Calculated properties

We ran r2SCAN+U on nickel cobalt iron oxide (NiCoFeO4) (space group Imma) and found that its one-dimensional r.m.s. amplitude of vibration of nickel atoms at 298 K is 0.061 angstrom, its one-dimensional r.m.s. amplitude of vibration of cobalt atoms at 298 K is 0.053 angstrom, its one-dimensional r.m.s. amplitude of vibration of iron atoms at 298 K is 0.061 angstrom and its one-dimensional r.m.s. amplitude of vibration of oxygen atoms at 298 K is 0.068 angstrom.
When thallium lead vanadium fluoride (Tl2PbV3F12) (space group C2/m) is calculated with r2SCAN+U, the total spin mag. moment incl. SO coupling is 2.99 μB per formula unit.
When thorium sulfide (ThS2) (space group Fm-3m) is calculated with DFT-r2SCAN, the electron band mass is 1.40 m_0.
We ran r2SCAN and r2SCAN+rVV10 on trigonal HfMo2O8 (space group P-31c) (remark: has imaginary modes) and found that its high-frequency relative permittivity is 3.81, its ε_ion is 7.48, its refraction index is 1.95, its refractive index anisotropy (Δn) is 0.122, its reflectance R (hν < E_g) is 0.104 and its electronic contribution to the polarizability is 19.3 Å³ per formula unit.
When Hf2Pt2ZnHg (space group C2/m) (+0.8% biaxial strain in the (001) plane) is calculated with DFT-r2SCAN, the volume per atom is 18.0 A^3/atom.
When C3H9ClSi (space group P21/m) is calculated with r2SCAN+rVV10, the electron band mass is 0.53 m_0.
When Pb on Bi's site in BiCuS2 (space group Pnma) (in the growth that favours it most) is calculated with r2SCAN+rVV10 with HSE06 band edges, the E_form (E_F at midgap) is 0.31 eV.
When barium calcium vanadium oxide (Ba2CaV2O8) (space group R-3m) is calculated with HSE06+BSE, the electron–hole binding energy of the lowest direct excitonic state is 1.942 eV, the energy of the first bright exciton is 3.795 eV and the index of refraction at 589 nm (excitons included) is 2.003.
We ran DFT-r2SCAN on strontium palladium indium germanide (SrPdIn2Ge) (space group I4mm) and found that its reflectance at 450 nm is 60 %, its reflectance at 550 nm is 63 %, its reflectance at 633 nm is 55 % and its reflectance at 650 nm is 54 %.
We ran r2SCAN+rVV10 with HSE06 band edges on hydrogen in an interstitial position in Hf2TeS6 (space group C2/m) (at the defect's most favorable μ limit) and found that its E_form (E_F at midgap) is 0.90 eV.
We ran DFT-r2SCAN on rocksalt LuSe and found that its d_NN(Lu–Se) is 2.80 angstrom.
When Cs8Zn3BeTi4O16 (space group Pm) is calculated with DFT-r2SCAN, the elastic shear modulus is 10 GPa and the Young's modulus of elasticity is 27 GPa.